Simulation summary

DFT (r2SCAN) predicts that Li2SrTa2O7 (space group I4/mmm) (remark: has imaginary modes) has a most imaginary phonon frequency of -91 1/cm, a maximum phonon frequency of 936 1/cm and a frequency of the uppermost LO branch as q → 0 of 839 1/cm.
DFT (r2SCAN) gives BaZn2Hf2O7 (space group I4/mmm) (remark: has imaginary modes) a most imaginary phonon frequency of -87 1/cm, a maximum phonon frequency of 809 1/cm and a frequency of the uppermost LO branch as q → 0 of 760 1/cm.
DFT (r2SCAN) gives ordered Sr0.5Ca0.5GeN2 (space group I-4) (remark: has imaginary modes) a most imaginary phonon frequency of -32 1/cm, a maximum phonon frequency of 809 1/cm and a frequency of the uppermost LO branch as q → 0 of 809 1/cm.
r2SCAN+rVV10 predicts that AgInSnSe3 (space group Cmcm) (remark: has imaginary modes) has a most imaginary phonon frequency of -22 1/cm, a maximum phonon frequency of 221 1/cm and a frequency of the uppermost LO branch as q → 0 of 221 1/cm.